DFT results

At the anisotropic Eliashberg theory in r2SCAN level, NbBeTe (Cmcm) shows a r2SCAN superconducting critical temperature from the anisotropic Eliashberg equations of 6.7 K.